{"formula": "InS3Si", "sg": "C2/m, #12", "case": "P_{S}, 4i site at (0.31, 0, 0.11), under the growth conditions most favorable for the defect", "xc": "r²SCAN+rVV10 with HSE06 band edges", "formation energy (charge +3, Fermi level at VBM) [eV]": -0.06, "formation energy (charge +2, Fermi level at VBM) [eV]": 0.44, "formation energy (charge +1, Fermi level at VBM) [eV]": 0.24, "formation energy (charge 0, Fermi level at VBM) [eV]": 1.07, "formation energy (charge -1, Fermi level at VBM) [eV]": 2.02}
{"formula": "BeZnSn2As4", "sg": "I-4", "case": "interstitial H, in the growth that favours it most", "xc": "r²SCAN with HSE06 band edges", "formation energy (charge +1, Fermi level at VBM) [eV]": 1.21, "formation energy (charge 0, Fermi level at VBM) [eV]": 2.32, "formation energy (charge -1, Fermi level at VBM) [eV]": 2.75}
{"formula": "ordered BeSiAs1.5P0.5", "sg": "C2, #5", "case": "Al_{Si}, at the allowed chemical potentials that minimize its formation energy", "xc": "r²SCAN with HSE06 band edges", "formation energy (charge 0, Fermi level at VBM) [eV]": 0.88, "formation energy (charge -1, Fermi level at VBM) [eV]": 0.93}
{"formula": "stannite CZGS", "sg": "I-42m, #121", "case": "F_{S}, at the allowed chemical potentials that minimize its formation energy", "xc": "r²SCAN with HSE06 band edges", "formation energy (charge +1, Fermi level at VBM) [eV]": 0.76, "formation energy (charge -1, Fermi level at VBM) [eV]": 2.46, "formation energy (charge -2, Fermi level at VBM) [eV]": 4.57, "formation energy (charge -3, Fermi level at VBM) [eV]": 6.73}
{"formula": "In6Se7", "sg": "P21/m, #11", "case": "F_{Se}, 2e site at (0.16, 0.25, 0.49), most favorable growth conditions for the defect", "xc": "r²SCAN+rVV10 with HSE06 band edges", "formation energy (charge +1, Fermi level at VBM) [eV]": 0.35, "formation energy (charge 0, Fermi level at VBM) [eV]": 0.66}
{"formula": "ordered Sn0.25Ge0.75O2", "sg": "Immm, #71", "case": "O_{i}, at the allowed chemical potentials that minimize its formation energy", "xc": "r²SCAN with HSE06 band edges", "formation energy (charge +2, Fermi level at VBM) [eV]": 3.65, "formation energy (charge +1, Fermi level at VBM) [eV]": 3.22, "formation energy (charge 0, Fermi level at VBM) [eV]": 4.23, "formation energy (charge -1, Fermi level at VBM) [eV]": 7.66, "formation energy (charge -2, Fermi level at VBM) [eV]": 10.67}
{"formula": "AlMgSe4Y", "sg": "Imma, #74", "case": "v_{Se}, 8i site at (0.24, 0.25, 1.0), under the growth conditions most favorable for the defect", "xc": "r²SCAN+rVV10 with HSE06 band edges", "remark": "further charges may be stable", "formation energy (charge +2, Fermi level at VBM) [eV]": -1.02, "formation energy (charge +1, Fermi level at VBM) [eV]": 0.29, "formation energy (charge 0, Fermi level at VBM) [eV]": 1.66}
{"formula": "Au2S2Sr", "sg": "I41/amd, #141", "case": "Au_{Sr}, at the allowed chemical potentials that minimize its formation energy", "xc": "r²SCAN+rVV10 with HSE06 band edges", "formation energy (charge +1, Fermi level at VBM) [eV]": 0.86, "formation energy (charge 0, Fermi level at VBM) [eV]": 1.81, "formation energy (charge -1, Fermi level at VBM) [eV]": 2.05, "formation energy (charge -2, Fermi level at VBM) [eV]": 4.43, "formation energy (charge -3, Fermi level at VBM) [eV]": 7.09}
{"formula": "OS2Y2", "sg": "P21/c, #14", "case": "H_{i}, at the allowed chemical potentials that minimize its formation energy", "xc": "r²SCAN with HSE06 band edges", "formation energy (charge +1, Fermi level at VBM) [eV]": -0.05, "formation energy (charge 0, Fermi level at VBM) [eV]": 2.70, "formation energy (charge -1, Fermi level at VBM) [eV]": 3.90}
{"formula": "ordered Mg0.5Zn0.5Se", "sg": "Pna21, #33", "case": "Se_{i}, at the allowed chemical potentials that minimize its formation energy", "xc": "r²SCAN+rVV10 with HSE06 band edges", "formation energy (charge +3, Fermi level at VBM) [eV]": 1.46, "formation energy (charge +2, Fermi level at VBM) [eV]": 1.02, "formation energy (charge +1, Fermi level at VBM) [eV]": 1.12, "formation energy (charge 0, Fermi level at VBM) [eV]": 1.72, "formation energy (charge -1, Fermi level at VBM) [eV]": 4.58, "formation energy (charge -2, Fermi level at VBM) [eV]": 7.05}
{"formula": "α-silver antimony sulfide", "sg": "C2/c, #15", "case": "v_{S}, 8f site at (0.14, 0.15, 0.7), most favorable growth conditions for the defect", "xc": "r²SCAN with HSE06 band edges", "remark": "further charges may be stable", "formation energy (charge +2, Fermi level at VBM) [eV]": -0.52, "formation energy (charge +1, Fermi level at VBM) [eV]": 0.40, "formation energy (charge 0, Fermi level at VBM) [eV]": 0.91}
{"formula": "Cs2PtC2", "sg": "P-3m1", "case": "Cs vacancy, in the growth that favours it most", "xc": "r²SCAN with HSE06 band edges", "formation energy (charge 0, Fermi level at VBM) [eV]": 2.09, "formation energy (charge -1, Fermi level at VBM) [eV]": 2.14}
{"formula": "kesterite Ag2GeSe4Zn", "case": "v_{Ag}, 2c site (0, 0.5, 0.25), most favorable growth conditions for this defect", "xc": "r²SCAN with HSE06 band edges", "formation energy (charge +1, Fermi level at VBM) [eV]": 1.16, "formation energy (charge 0, Fermi level at VBM) [eV]": 0.78, "formation energy (charge -1, Fermi level at VBM) [eV]": 0.82}
{"formula": "BBaO4Sb", "sg": "Pnma, #62", "case": "Sb_{Ba}, at the allowed chemical potentials that minimize its formation energy", "xc": "r²SCAN with HSE06 band edges", "formation energy (charge +1, Fermi level at VBM) [eV]": -1.65, "formation energy (charge 0, Fermi level at VBM) [eV]": 1.94, "formation energy (charge -1, Fermi level at VBM) [eV]": 4.78, "formation energy (charge -2, Fermi level at VBM) [eV]": 8.12}
{"formula": "Mg2Cd2TeSe3", "sg": "C2", "case": "Mg vacancy, in the growth that favours it most", "xc": "r²SCAN+rVV10 with HSE06 band edges", "remark": "further charges may be stable", "formation energy (charge +4, Fermi level at VBM) [eV]": 1.55, "formation energy (charge +3, Fermi level at VBM) [eV]": 1.11, "formation energy (charge +2, Fermi level at VBM) [eV]": 1.02, "formation energy (charge 0, Fermi level at VBM) [eV]": 2.27, "formation energy (charge -1, Fermi level at VBM) [eV]": 2.89, "formation energy (charge -2, Fermi level at VBM) [eV]": 4.33}
{"formula": "ordered In0.75Al0.25Sb", "sg": "I-42m, #121", "case": "Sb_{i}, at the allowed chemical potentials that minimize its formation energy", "xc": "r²SCAN+rVV10 with HSE06 band edges", "formation energy (charge +1, Fermi level at VBM) [eV]": 2.21, "formation energy (charge 0, Fermi level at VBM) [eV]": 2.70, "formation energy (charge -1, Fermi level at VBM) [eV]": 3.52, "formation energy (charge -2, Fermi level at VBM) [eV]": 5.17}
{"formula": "barium orthogermanate", "sg": "P21/c, #14", "case": "K_{Ba}, 4e site at (0.32, 0.66, 0.58), most favorable growth conditions for the defect", "xc": "r²SCAN with HSE06 band edges", "formation energy (charge +1, Fermi level at VBM) [eV]": 1.00, "formation energy (charge 0, Fermi level at VBM) [eV]": 1.02, "formation energy (charge -1, Fermi level at VBM) [eV]": 2.31}
{"formula": "CaFNSr", "sg": "R3m, #160", "case": "Co_{Ca}, at the allowed chemical potentials that minimize its formation energy", "xc": "r²SCAN with HSE06 band edges", "formation energy (charge +3, Fermi level at VBM) [eV]": -1.06, "formation energy (charge +2, Fermi level at VBM) [eV]": -0.65, "formation energy (charge 0, Fermi level at VBM) [eV]": 1.74, "formation energy (charge -1, Fermi level at VBM) [eV]": 4.02, "formation energy (charge -2, Fermi level at VBM) [eV]": 7.18}
{"formula": "rock-salt strontium selenide", "case": "F_{Se}, at the allowed chemical potentials that minimize its formation energy", "xc": "r²SCAN+rVV10 with HSE06 band edges", "remark": "further charges may be stable", "formation energy (charge +1, Fermi level at VBM) [eV]": -1.56, "formation energy (charge -1, Fermi level at VBM) [eV]": 4.65}
{"formula": "TiO2(B)", "sg": "C2/m", "case": "interstitial H, in the growth that favours it most", "xc": "r²SCAN with HSE06 band edges", "remark": "further charges may be stable", "formation energy (charge +1, Fermi level at VBM) [eV]": -2.63, "formation energy (charge 0, Fermi level at VBM) [eV]": 1.37, "formation energy (charge -1, Fermi level at VBM) [eV]": 6.24}
{"formula": "3C-SiC", "sg": "F-43m", "case": "interstitial Cu, in the growth that favours it most", "xc": "r²SCAN with HSE06 band edges", "formation energy (charge +1, Fermi level at VBM) [eV]": 3.15, "formation energy (charge 0, Fermi level at VBM) [eV]": 5.33}
{"formula": "GeO5Pb3", "sg": "P21, #4", "case": "F_{O}, Wyck. 2a, frac. coords. 0.12 0.69 0.89, most defect-favoring growth limit", "xc": "r²SCAN with HSE06 band edges", "formation energy (charge +1, Fermi level at VBM) [eV]": -1.69, "formation energy (charge 0, Fermi level at VBM) [eV]": 1.39, "formation energy (charge -1, Fermi level at VBM) [eV]": 3.99}
{"formula": "ordered Mg0.75Zn0.25O", "sg": "Cmmm, #65", "case": "Al_{Zn}, at the allowed chemical potentials that minimize its formation energy", "xc": "r²SCAN with HSE06 band edges", "formation energy (charge +1, Fermi level at VBM) [eV]": -2.84, "formation energy (charge 0, Fermi level at VBM) [eV]": 2.42}
{"formula": "gamma-tellurium dioxide", "case": "S_{O}, Wyck. 4a, frac. coords. 0.17 0.25 0.22, most defect-favoring growth limit", "xc": "r²SCAN with HSE06 band edges", "remark": "further charges may be stable", "formation energy (charge +3, Fermi level at VBM) [eV]": -2.06, "formation energy (charge +2, Fermi level at VBM) [eV]": -1.00, "formation energy (charge 0, Fermi level at VBM) [eV]": 1.75}
{"formula": "Bi2SSe2", "sg": "Pnma, #62", "case": "v_{S}, at the allowed chemical potentials that minimize its formation energy", "xc": "r²SCAN+rVV10 with HSE06 band edges", "formation energy (charge +2, Fermi level at VBM) [eV]": -1.27, "formation energy (charge +1, Fermi level at VBM) [eV]": 0.07, "formation energy (charge 0, Fermi level at VBM) [eV]": 1.09, "formation energy (charge -1, Fermi level at VBM) [eV]": 2.51, "formation energy (charge -2, Fermi level at VBM) [eV]": 3.55}
{"formula": "Dy2OS2", "sg": "P21/c", "case": "F on O's site, in the growth that favours it most", "xc": "r²SCAN with HSE06 band edges", "remark": "further charges may be stable", "formation energy (charge +1, Fermi level at VBM) [eV]": -2.15}
{"formula": "O6ScY3", "sg": "Cmc21, #36", "case": "O_{i}, at the allowed chemical potentials that minimize its formation energy", "xc": "r²SCAN with HSE06 band edges", "formation energy (charge +1, Fermi level at VBM) [eV]": 1.25, "formation energy (charge 0, Fermi level at VBM) [eV]": 2.24, "formation energy (charge -1, Fermi level at VBM) [eV]": 4.12, "formation energy (charge -2, Fermi level at VBM) [eV]": 6.04}
{"formula": "ZnAl2O4 spinel", "sg": "Fd-3m", "case": "Zn vacancy, in the growth that favours it most", "xc": "r²SCAN with HSE06 band edges", "formation energy (charge +4, Fermi level at VBM) [eV]": 3.11, "formation energy (charge +2, Fermi level at VBM) [eV]": 3.26, "formation energy (charge -1, Fermi level at VBM) [eV]": 5.84, "formation energy (charge -2, Fermi level at VBM) [eV]": 8.27}
{"formula": "ScAlO3 perovskite", "sg": "Pnma", "case": "Si on Al's site, in the growth that favours it most", "xc": "r²SCAN with HSE06 band edges", "remark": "further charges may be stable", "formation energy (charge +1, Fermi level at VBM) [eV]": -3.18, "formation energy (charge 0, Fermi level at VBM) [eV]": 2.56, "formation energy (charge -1, Fermi level at VBM) [eV]": 9.93}
{"formula": "4H-zinc sulphide", "case": "Al_{Zn}, Wyck. 2a, frac. coords. 0 0 0, most defect-favoring growth limit", "xc": "r²SCAN with HSE06 band edges", "formation energy (charge +1, Fermi level at VBM) [eV]": -2.00, "formation energy (charge 0, Fermi level at VBM) [eV]": 1.37, "formation energy (charge -1, Fermi level at VBM) [eV]": 5.17}
{"formula": "AgAlCd2O4", "sg": "I-42m, #121", "case": "v_{O}, chemical potentials set by the host's decomposition products", "xc": "r²SCAN with HSE06 band edges", "remark": "further charges may be stable", "formation energy (charge 0, Fermi level at VBM) [eV]": 2.35}
{"formula": "O12Tm6U", "sg": "R-3, #148", "case": "H_{i}, at the allowed chemical potentials that minimize its formation energy", "xc": "r²SCAN with HSE06 band edges", "remark": "further charges may be stable", "formation energy (charge +1, Fermi level at VBM) [eV]": -1.78, "formation energy (charge 0, Fermi level at VBM) [eV]": 0.90, "formation energy (charge -1, Fermi level at VBM) [eV]": 4.83}